First-principles data

[r²SCAN] InGa2BSb4 (R3m): mass per unit volume = 5.632 g/cc, mean nearest-neighbor separation = 2.546 Å, length of lattice vector a = 4.261 Å, c = 42.30 Å, average distance from the Sb site to its first coordination shell = 2.601 Å
[r²SCAN+rVV10] indium tin gallium oxide glass (Sn/(In+Sn+Ga) = 0.2, Ga/(In+Sn+Ga) = 0.17) (remark: a learned potential made the glass): mass density ρ_m = 6.677 g/cc, Young's modulus of elasticity = 118.917 GPa, average cation coordination number = 5.600, mean bond length = 2.111 Å, ΔE_f = -1.818 eV per atom
[r²SCAN+rVV10] Zn0.55Al0.26In0.13Si0.06Ox glass (remark: a learned potential made the glass): mass density ρ_m = 4.830 g/cc, Young's modulus of elasticity = 100.249 GPa, average cation coordination number = 4.373, mean bond length = 1.939 Å, ΔE_f = -2.168 eV per atom
[r²SCAN+rVV10] Hg2AsI2 (#14), spin polarisation off: mass per unit volume = 7.80 g/cc, cohesive energy = 1.70 eV per atom
[r²SCAN] Sr2ScW2N6 (#139): mass per unit volume = 7.46 g/cc, cohesive energy = 5.90 eV per atom, DOS(E_F) = 0.11 per eV per atom
[r²SCAN] SrZr5SbN3 (#119): mass per unit volume = 6.33 g/cc, cohesive energy = 6.14 eV per atom, DOS(E_F) = 0.486 per eV per atom
[r²SCAN] Fe8Co (#139): mass per unit volume = 8.05 g/cc, ΔE vs. competing phases = 1 meV atom⁻¹, cohesive energy = 4.73 eV per atom, DOS(E_F) = 0.70 per eV per atom
[a learned potential] silicon yttrium aluminum oxynitride glass (Si0.5Y0.35Al0.15O1.524N0.151): ρ_mass = 3.542 g/cc, number of atoms per unit volume = 75.370 atoms/nm³, average cation coordination number = 4.940
[r²SCAN] InGeO3 (#162): mass per unit volume = 5.32 g/cc, ΔE vs. competing phases = 19 meV atom⁻¹, cohesive energy = 4.69 eV per atom
[r²SCAN+rVV10] In3AsSe3 (#160): mass per unit volume = 5.46 g/cc, ΔE vs. competing phases = 1 meV atom⁻¹, cohesive energy = 3.31 eV per atom
[r²SCAN+rVV10] As0.43S0.4Se0.17 glass (remark: a learned potential made the glass): dens. = 3.59 g/cc
[r²SCAN] Sc2ZrTi2N5 (#166): mass per unit volume = 5.39 g/cc, ΔE vs. competing phases = 33 meV atom⁻¹, cohesive energy = 6.74 eV per atom, DOS(E_F) = 0.27 per eV per atom
[r²SCAN+U] SrNi2(PO4)2·2H2O (C2/m): mass per unit volume = 3.95 g/cc, ΔE vs. competing phases = -2 meV atom⁻¹
[r²SCAN+rVV10] Se0.53Ge0.22As0.14Te0.11 glass (remark: a learned potential made the glass): mass density ρ_m = 4.424 g/cc, Young's modulus of elasticity = 16.571 GPa, mean coordination number ⟨r⟩ = 2.580, mean bond length = 2.435 Å, ΔE_f = -0.119 eV per atom
[r²SCAN] Cr0.375Zr0.625O2 (#14), random-alloy phase: mass per unit volume = 5.58 g/cc
[r²SCAN+rVV10] amorphous Si70Mg30 oxynitride with 31% N (remark: a learned potential made the glass): dens. = 2.80 g/cc
[r²SCAN+rVV10] aluminum silicon oxynitride glass (Al0.65Si0.35O1.218N0.305) (remark: a learned potential made the glass): dens. = 3.00 g/cc
[GGA-PBEsol] Ta2Fe3Ni4 (#12): mass per unit volume = 11.79 g/cc, mean nearest-neighbor separation = 2.500 Å, length of lattice vector a = 8.254 Å, length of lattice vector b = 3.575 Å, c = 7.751 Å, conventional-cell β = 109.7 degrees
[r²SCAN+rVV10] Ta0.57La0.43Ox glass (remark: a learned potential made the glass): dens. = 7.25 g/cc
[r²SCAN+rVV10] amorphous As45Ge25Se30 (remark: a learned potential made the glass): mass density ρ_m = 4.703 g/cc, Young's modulus of elasticity = 29.343 GPa, mean coordination number ⟨r⟩ = 2.946, mean bond length = 2.453 Å, ΔE_f = -0.022 eV per atom
[r²SCAN+rVV10] Te0.46Ge0.27Ga0.14Si0.13 glass (remark: a learned potential made the glass): dens. = 5.04 g/cc
[r²SCAN] Lu27In7ZrN35 (#146): mass per unit volume = 11.06 g/cc, ΔE vs. competing phases = 39 meV atom⁻¹, cohesive energy = 6.02 eV per atom, DOS(E_F) = 0.06 per eV per atom
[r²SCAN] V2FeGa (#40): mass per unit volume = 7.35 g/cc
[r²SCAN] La5Mn5O16 (#1): mass per unit volume = 6.59 g/cc, ΔE vs. competing phases = 3 meV atom⁻¹, cohesive energy = 6.09 eV per atom, DOS(E_F) = 0.09 per eV per atom